{"formula": "Mn₆O₇F₅", "sg": "P1, no. 1", "xc": "r2SCAN+U", "electrons per atom (filled shells, Mn 3d)": 4.8, "band centre from the valence band top (filled shells, Mn 3d) [eV]": -3.35, "electrons per atom (filled shells, O 2p)": 5.0, "band centre from the valence band top (filled shells, O 2p) [eV]": -2.75, "electrons per atom (filled shells, F 2p)": 5.6, "band centre from the valence band top (filled shells, F 2p) [eV]": -4.70}
{"formula": "Y₃InO", "sg": "I4/mmm, no. 139", "xc": "r²SCAN", "electrons per atom (filled shells, Y 4d)": 1.9, "band centre from the Fermi level (filled shells, Y 4d) [eV]": -2.11, "electrons per atom (filled shells, In 5s)": 1.2, "band centre from the Fermi level (filled shells, In 5s) [eV]": -5.68, "electrons per atom (filled shells, In 5p)": 2.6, "band centre from the Fermi level (filled shells, In 5p) [eV]": -1.64}
{"formula": "La3IrPt", "sg": "C2/m", "xc": "r²SCAN", "electrons per atom (filled shells, La 5d)": 2.0, "band centre from the Fermi level (filled shells, La 5d) [eV]": -2.35, "electrons per atom (filled shells, La 4f)": 0.2, "band centre from the Fermi level (filled shells, La 4f) [eV]": -2.46, "electrons per atom (filled shells, Ir 5d)": 8.0, "band centre from the Fermi level (filled shells, Ir 5d) [eV]": -2.68}
{"formula": "Ba₃Bi₄", "sg": "Fdd2, no. 43", "xc": "r2SCAN+rVV10", "electrons per atom (filled shells, Ba 5p)": 6.0, "band centre from the valence band top (filled shells, Ba 5p) [eV]": -13.55, "electrons per atom (filled shells, Bi 6s)": 1.8, "band centre from the valence band top (filled shells, Bi 6s) [eV]": -10.06, "electrons per atom (filled shells, Bi 6p)": 4.1, "band centre from the valence band top (filled shells, Bi 6p) [eV]": -1.50}
{"formula": "C₇H₇N₃O₂", "sg": "Pc, no. 7", "xc": "r2SCAN+rVV10", "electrons per atom (filled shells, N 2p)": 3.0, "band centre from the valence band top (filled shells, N 2p) [eV]": -6.00}
{"formula": "C₁₀H₇Cu₃I₂N₂S", "sg": "C2/m, no. 12", "xc": "r2SCAN+rVV10", "electrons per atom (filled shells, H 1s)": 0.7, "band centre from the valence band top (filled shells, H 1s) [eV]": -6.81, "electrons per atom (filled shells, S 3p)": 4.3, "band centre from the valence band top (filled shells, S 3p) [eV]": -4.54, "electrons per atom (filled shells, I 5p)": 5.5, "band centre from the valence band top (filled shells, I 5p) [eV]": -2.53}
{"formula": "C₁₀H₂₂N₄O₈", "sg": "P1, no. 1", "xc": "r2SCAN+rVV10", "electrons per atom (filled shells, N 2p)": 4.0, "band centre from the valence band top (filled shells, N 2p) [eV]": -5.32}
{"formula": "Mg₂RhAl₆", "sg": "P-3m1, no. 164", "xc": "r²SCAN", "electrons per atom (filled shells, Rh 4d)": 8.6, "band centre from the Fermi level (filled shells, Rh 4d) [eV]": -3.07, "electrons per atom (filled shells, Al 3p)": 2.4, "band centre from the Fermi level (filled shells, Al 3p) [eV]": -3.76}
{"formula": "D022 TaNi₃", "sg": "I4/mmm, no. 139", "xc": "r²SCAN", "electrons per atom (filled shells, Ta 5d)": 4.1, "band centre from the Fermi level (filled shells, Ta 5d) [eV]": -3.44, "electrons per atom (filled shells, Ni 3d)": 8.8, "band centre from the Fermi level (filled shells, Ni 3d) [eV]": -2.28}
{"formula": "Rb₂AuHCl₆", "sg": "I4/mmm, no. 139", "xc": "r2SCAN+rVV10", "electrons per atom (filled shells, Cl 3p)": 5.5, "band centre from the valence band top (filled shells, Cl 3p) [eV]": -1.74}
{"formula": "BaScGe", "sg": "P4/nmm, no. 129", "xc": "r²SCAN", "electrons per atom (filled shells, Ge 4p)": 3.9, "band centre from the Fermi level (filled shells, Ge 4p) [eV]": -2.15}
{"formula": "Hf₃Mn₂Rh", "sg": "P4/mmm, no. 123", "xc": "r²SCAN", "electrons per atom (filled shells, Hf 5d)": 3.1, "band centre from the Fermi level (filled shells, Hf 5d) [eV]": -2.26, "electrons per atom (filled shells, Mn 3d)": 6.0, "band centre from the Fermi level (filled shells, Mn 3d) [eV]": -1.25, "electrons per atom (filled shells, Rh 4d)": 8.3, "band centre from the Fermi level (filled shells, Rh 4d) [eV]": -3.24}
{"formula": "RbPaN₂", "sg": "R-3m, no. 166", "xc": "r²SCAN", "electrons per atom (filled shells, N 2p)": 3.9, "band centre from the valence band top (filled shells, N 2p) [eV]": -1.51}
{"formula": "Sc₂TaGe₂", "sg": "P4/mbm, no. 127", "xc": "r²SCAN", "electrons per atom (filled shells, Ge 4p)": 3.2, "band centre from the Fermi level (filled shells, Ge 4p) [eV]": -2.83}
{"formula": "Ag₃Pb₂PaSe₆", "sg": "C2/m, no. 12", "xc": "r2SCAN+rVV10", "electrons per atom (filled shells, Ag 4d)": 9.8, "band centre from the valence band top (filled shells, Ag 4d) [eV]": -3.66, "electrons per atom (filled shells, Pb 6s)": 1.9, "band centre from the valence band top (filled shells, Pb 6s) [eV]": -7.38, "electrons per atom (filled shells, Pb 6p)": 1.6, "electrons per atom (filled shells, Pa 6d)": 2.7}
{"formula": "Ca₆InO₈", "sg": "Fm-3m, no. 225", "xc": "r²SCAN", "electrons per atom (filled shells, In 5s)": 0.7, "band centre from the Fermi level (filled shells, In 5s) [eV]": -5.34, "electrons per atom (filled shells, In 5p)": 0.8, "band centre from the Fermi level (filled shells, In 5p) [eV]": -2.62, "electrons per atom (filled shells, O 2p)": 5.3, "band centre from the Fermi level (filled shells, O 2p) [eV]": -1.37}
{"formula": "NdP₃O₉·3H₂O", "sg": "P-6, no. 174", "xc": "r²SCAN", "electrons per atom (filled shells, Nd 5d)": 1.1, "band centre from the valence band top (filled shells, Nd 5d) [eV]": -3.59, "electrons per atom (filled shells, H 1s)": 0.3, "band centre from the valence band top (filled shells, H 1s) [eV]": -6.19, "electrons per atom (filled shells, P 3p)": 1.1, "band centre from the valence band top (filled shells, P 3p) [eV]": -5.64}
{"formula": "Sr2Pd4Ga3Sb", "sg": "P-4m2", "xc": "r²SCAN", "electrons per atom (filled shells, Sb 5s)": 1.6, "band centre from the Fermi level (filled shells, Sb 5s) [eV]": -9.78, "electrons per atom (filled shells, Sb 5p)": 3.6, "band centre from the Fermi level (filled shells, Sb 5p) [eV]": -3.39}
{"formula": "Rb₄U₃PuSe₈", "sg": "R-3m, no. 166", "xc": "r2SCAN+rVV10", "electrons per atom (filled shells, Pu 5f)": 5.4, "band centre from the Fermi level (filled shells, Pu 5f) [eV]": -1.14, "electrons per atom (filled shells, Se 4p)": 4.7, "band centre from the Fermi level (filled shells, Se 4p) [eV]": -3.43}
{"formula": "PrIrGe", "sg": "Pnma", "xc": "r²SCAN", "electrons per atom (filled shells, Ge 4p)": 2.8, "band centre from the Fermi level (filled shells, Ge 4p) [eV]": -3.49}
{"formula": "Sc₂Pd₃Ga₂", "sg": "C2/m, no. 12", "xc": "r²SCAN", "electrons per atom (filled shells, Ga 4p)": 2.4, "band centre from the Fermi level (filled shells, Ga 4p) [eV]": -3.16}
{"formula": "Hf₄C₃S", "sg": "R-3m, no. 166", "xc": "r²SCAN", "electrons per atom (filled shells, Hf 5d)": 2.8, "electrons per atom (filled shells, C 2p)": 3.4, "band centre from the Fermi level (filled shells, C 2p) [eV]": -3.98, "electrons per atom (filled shells, S 3p)": 4.7, "band centre from the Fermi level (filled shells, S 3p) [eV]": -5.90}
{"formula": "La5Cu3", "sg": "P4/mmm", "xc": "r²SCAN", "electrons per atom (filled shells, La 5d)": 2.3, "band centre from the Fermi level (filled shells, La 5d) [eV]": -1.45, "electrons per atom (filled shells, La 4f)": 0.1, "band centre from the Fermi level (filled shells, La 4f) [eV]": -1.14, "electrons per atom (filled shells, Cu 3d)": 9.7, "band centre from the Fermi level (filled shells, Cu 3d) [eV]": -3.01}
{"formula": "ScPuI₄", "sg": "P2/m, no. 10", "xc": "r2SCAN+rVV10", "electrons per atom (filled shells, Sc 3d)": 1.9, "band centre from the Fermi level (filled shells, Sc 3d) [eV]": -2.53, "electrons per atom (filled shells, Pu 6d)": 2.0, "electrons per atom (filled shells, Pu 5f)": 5.7, "band centre from the Fermi level (filled shells, Pu 5f) [eV]": -0.84, "electrons per atom (filled shells, I 5p)": 5.2}
{"formula": "BaScGa", "sg": "P4/nmm, no. 129", "xc": "r²SCAN", "electrons per atom (filled shells, Ba 5p)": 6.0, "band centre from the Fermi level (filled shells, Ba 5p) [eV]": -14.02, "electrons per atom (filled shells, Sc 3d)": 1.7, "band centre from the Fermi level (filled shells, Sc 3d) [eV]": -1.02, "electrons per atom (filled shells, Ga 4s)": 1.4, "band centre from the Fermi level (filled shells, Ga 4s) [eV]": -5.67}
{"formula": "Rb2UNpSe6", "sg": "Fm-3m", "xc": "r2SCAN+rVV10", "electrons per atom (filled shells, Rb 4p)": 6.0, "band centre from the valence band top (filled shells, Rb 4p) [eV]": -10.84, "electrons per atom (filled shells, U 6d)": 2.9, "electrons per atom (filled shells, U 5f)": 2.9, "band centre from the valence band top (filled shells, U 5f) [eV]": -1.67, "electrons per atom (filled shells, Np 6d)": 2.5}
{"formula": "Ho₃SbO₃", "sg": "C2/m, no. 12", "xc": "r²SCAN", "electrons per atom (filled shells, Ho 5d)": 1.5, "band centre from the valence band top (filled shells, Ho 5d) [eV]": -5.24, "electrons per atom (filled shells, Sb 5s)": 1.5, "band centre from the valence band top (filled shells, Sb 5s) [eV]": -9.60, "electrons per atom (filled shells, Sb 5p)": 4.0, "band centre from the valence band top (filled shells, Sb 5p) [eV]": -2.55}
{"formula": "ScPd₆In₈", "sg": "R-3, no. 148", "xc": "r²SCAN", "electrons per atom (filled shells, Sc 3d)": 1.6, "band centre from the Fermi level (filled shells, Sc 3d) [eV]": -2.82, "electrons per atom (filled shells, Pd 4d)": 9.3, "band centre from the Fermi level (filled shells, Pd 4d) [eV]": -3.58, "electrons per atom (filled shells, In 5s)": 1.1, "band centre from the Fermi level (filled shells, In 5s) [eV]": -6.15}
{"formula": "SrPt2Cu3", "sg": "P6/mmm", "xc": "r²SCAN", "electrons per atom (filled shells, Pt 5d)": 9.4, "band centre from the Fermi level (filled shells, Pt 5d) [eV]": -2.74, "electrons per atom (filled shells, Cu 3d)": 9.8, "band centre from the Fermi level (filled shells, Cu 3d) [eV]": -2.56}
{"formula": "Rb₆ZnCoO₅", "sg": "Cm, no. 8", "xc": "r2SCAN+U", "electrons per atom (filled shells, Rb 4p)": 5.9, "band centre from the valence band top (filled shells, Rb 4p) [eV]": -11.25, "electrons per atom (filled shells, Zn 3d)": 9.9, "band centre from the valence band top (filled shells, Zn 3d) [eV]": -5.54, "electrons per atom (filled shells, Co 3d)": 7.2, "band centre from the valence band top (filled shells, Co 3d) [eV]": -2.92}
{"formula": "RbBa₂TeO₆", "sg": "P2₁/c, no. 14", "xc": "r²SCAN", "electrons per atom (filled shells, Rb 4p)": 5.9, "band centre from the Fermi level (filled shells, Rb 4p) [eV]": -9.18, "electrons per atom (filled shells, Ba 5p)": 5.9, "band centre from the Fermi level (filled shells, Ba 5p) [eV]": -10.70, "electrons per atom (filled shells, Te 5s)": 0.7, "band centre from the Fermi level (filled shells, Te 5s) [eV]": -8.40}
{"formula": "Cs₃Nb₂S₁₁", "sg": "P2₁/c, no. 14", "xc": "r2SCAN+rVV10", "electrons per atom (filled shells, Cs 5p)": 6.0, "band centre from the valence band top (filled shells, Cs 5p) [eV]": -8.01, "electrons per atom (filled shells, Nb 4d)": 3.9, "electrons per atom (filled shells, S 3p)": 4.4, "band centre from the valence band top (filled shells, S 3p) [eV]": -2.98}